We ran r2SCAN+U on MnNi31O32 in Immm and found that its largest atom-resolved magnetic moment is 4.17 μB, its μ_0M_s is 0.06 T and its energy of the lowest non-ferromagnetic order relative to the ferromagnetic state is -107 meV per magnetic atom.
We ran r2SCAN+rVV10 on a neutral zinc vacancy in Cd2SSe2Zn in Cmc21 (Zn-rich) and found that its change in net magnetisation is 0.0 μB.